Simulation summary

At the HISS level, ordered V₃W₀.₅Mo₀.₅ (P4/mmm, #123) shows a DOS within ~0.4 eV of E_F of 1.110 states/eV per atom. At the HSE06 level, Ta₂NbV₃Mn₆ (Cmmm, #65) (+3% biaxial strain in the (010) plane, other dimensions held) shows a DOS within ~0.4 eV of E_F of 0.207 states/eV per atom, an E(ε) − E(0) of 39.65 meV atom⁻¹ and a mean biaxial stress (tension positive) of 15.50 GPa. At the AM05 level, La₂NiPtGa₄Al₈ (I4/mmm, #139) shows a DOS within ~0.4 eV of E_F of 0.222 states/eV per atom. At the PBEsol level, Ba₄Au₂CuAgAs₄ (Imm2, #44) shows a DOS within ~0.4 eV of E_F of 0.171 states/eV per atom, an arithmetic mean of the Voigt and Reuss shear moduli of 33.41 GPa, a Hill Young's modulus E_H of 84.02 GPa, an ω_max(Γ) of the simulation cell of 193.7 cm^-1, an energy relative to the composition-weighted average of Ba₂AuCuAs₂ and Ba₂AuAgAs₂ in their P6̄m2 forms of -2.344 meV atom⁻¹ and an isotropic Poisson ratio (VRH) of 0.257. According to optPBE-vdW, paramontroseite VO₂ (Pnma, #62) (+2% biaxial strain in the (001) plane, other dimensions held) has a DOS within ~0.4 eV of E_F of 0.586 states/eV per atom, a spin polarisation near the Fermi level of 94.30 %, a maximum spin magnetic moment on a single atom of 1.054 μ_B, an E(ε) − E(0) of 5.905 meV atom⁻¹ and a mean biaxial stress (tension positive) of 4.722 GPa. At the r2SCAN level, Y4BiTe3 (Fmmm) shows a DOS within ~0.4 eV of E_F of 0.508 states/eV per atom. According to r2SCAN, Pd6PbSb (C2/m) (C2/m order) has a DOS within ~0.4 eV of E_F of 0.427 states/eV per atom and a ΔE vs. P4/mmm order of -0.304 meV atom⁻¹. At the PBEsol level, O substituting for N (site 4 of 7) in HfZr2Ti4N7 (R3m) (14.3% O) shows a DOS within ~0.4 eV of E_F of 0.407 states/eV per atom. At the HSE06 level, TaRh₂ (I4₁/amd, #141) shows a DOS within ~0.4 eV of E_F of 0.389 states/eV per atom. At the MS0 level, Zr₆AlC₄ (P2₁/m, #11) shows a DOS within ~0.4 eV of E_F of 0.340 states/eV per atom. At the rev-vdW-DF2 level, Al₂NP (P4̄m2, #115) (remark: doubtful: the average over energy may be far from the value at the Fermi level itself, and can even change the other way) shows a DOS within ~0.4 eV of E_F of 0.148 states/eV per atom. At the r2SCAN+D3(BJ) level, Nb₂V₃Al (R3̄m, #166) shows a DOS within ~0.4 eV of E_F of 1.021 states/eV per atom.